Computed values

1. HfZrC2 (P4/mmm): PBEsol + SOC superconducting transition temperature for μ* = 0.10 0.00 K, superconducting transition temperature for μ* = 0.16 0.00 K
2. monoclinic MgRa2Cl6 (P2_1/c), 300 K: r2SCAN+rVV10 a-axis lattice thermal conductivity 0.53 W m-1 K-1, b-axis lattice thermal conductivity 0.50 W m-1 K-1, lattice part of the thermal conductivity along c 0.51 W m-1 K-1
3. glassy aluminum lanthanum yttrium oxide (La/(Al+La+Y) = 0.18, Y/(Al+La+Y) = 0.18): r2SCAN+rVV10 (remark: a learned potential made the glass) high-frequency relative permittivity (ε_∞) 3.29, total static dielectric constant 13.4
4. Cu2GaBSe4 (I-4): full matrix elements in PBEsol, on HSE06's bands μ_e from full e–ph matrix elements 1400 cm²/Vs
5. LiHgSeI (R3m): SCAN0 calculated minimum direct band gap 1.643 eV
6. hexagonal Rh7B3 (P6_3mc), neutral Rh-site vacancy, Wyckoff 6c, x = 0.46, y = 0.54, z = 0.51, rhodium-rich: DFT (r2SCAN) formation energy before geometry optimization 1.49 eV, change in total magnetic moment 0.0 μB
7. Sb (0001)/Ga2O3 (100) (β-gallia type): r2SCAN+rVV10 interface distance d_int 3.20 angstrom
8. tetragonal Sc2Cu2Sr3O5S2 (001) surface (I4/mmm), terminated by half a plane of Cu, with S beneath, from the bulk band edges: hybrid DFT (HSE06) CBM depth below vacuum 2.52 eV
9. monoclinic GaP3O9 (Cc): DFT (r2SCAN) (remark: signs depend on the cell's orientation) r13 -0.10 pm/V, r62 0.07 pm/V, r53 -0.05 pm/V, r31 0.05 pm/V
10. LaCeO2Br2 (P4mm): r2SCAN+rVV10 energy above the convex hull 1 meV per atom, cohesive energy 6.15 eV/atom, calculated density 6.22 g cm⁻³
11. KY(SO4)2 (P-3): DFT (r2SCAN) V_zz(K) 0.98 ×10²¹ V/m², (V_xx − V_yy)/V_zz at the K site 0.00, K NQCC (absolute value) 1.43 MHz, highest zero-field quadrupole resonance frequency of the K nuclei 0.713 MHz, V_zz(Y) -4.10 ×10²¹ V/m², (V_xx − V_yy)/V_zz at the Y site 0.00
12. Na2MgHgF6 (R3), +0.5% uniaxial strain along [1-100]: evGW0@r2SCAN calculated minimum direct band gap 7.154 eV
13. monoclinic Zn5SnSe3TeS2 (Cm): DFT (r2SCAN) calculated band gap 0.00 eV
14. orthorhombic PtLa2O4 (Cmce): DFT (r2SCAN) mean atomic volume 15.3 Å³ per atom
15. tetragonal Au2LaGeSi (I4mm): vdW-DF3-opt2 average DOS within approximately ±0.2 eV of the Fermi level 0.279 states/eV per atom
16. monoclinic SnLa4SeS2 (P2/m): r2SCAN+rVV10 mean atomic volume 28.5 Å³ per atom
17. trigonal Ni2HfLaSi2 (P-3m1): DFT (r2SCAN) mean La Bader volume 22.8 Å3, mean Hf Bader volume 12.7 Å3, mean Ni Bader volume 15.6 Å3, mean Si Bader volume 19.4 Å3
18. hexagonal Sn3Gd5O (P6_3/mcm): DFT (r2SCAN) total DOS at the Fermi energy calculated with SOC 0.32 per eV per atom
19. tetragonal ZnCdBaAs2 (P4/nmm): HSE06+D3 calculated band gap 0.06 eV
20. tetragonal YLaAs (I4/mmm): r2SCAN+rVV10 absorptive part of the interband relative permittivity at 0.5 eV 54, absorptive part of the interband relative permittivity at 0.75 eV 26, absorptive part of the interband relative permittivity at 1 eV 27, absorptive part of the interband relative permittivity at 1.25 eV 20, absorptive part of the interband relative permittivity at 1.5 eV 13, absorptive part of the interband relative permittivity at 2 eV 10
21. tetragonal Ni9TiGe2 (P4/mmm): DFT (r2SCAN) heat of formation -0.32 eV/atom
22. monoclinic Mo3Y2O12 (C2/c): r2SCAN shifted to the HSE06 gap refractive index extrapolated to infinite wavelength 2.11, high-frequency dielectric constant ε_∞ 4.47, optical constant n at 589 nm 2.17, double refraction at long wavelengths 0.094, birefringence at a wavelength of 589 nm 0.104, ν_d 26 [experiment: Mo3Y2O12 (phase not stated): refractive index 2.031 (at 589 nm)]
23. Al4SiO8 (C2/m): DFT (r2SCAN) 1D u_rms(Al) at 298 K 0.056 angstrom, 1D u_rms(Si) at 298 K 0.055 angstrom, 1D u_rms(O) at 298 K 0.063 angstrom
24. monoclinic DyPr2Tl3Te6 (C2/m): r2SCAN+rVV10 d_NN(Dy–Te) 3.09 angstrom, d_NN(Pr–Te) 3.19 angstrom, d_NN(Tl–Te) 3.42 angstrom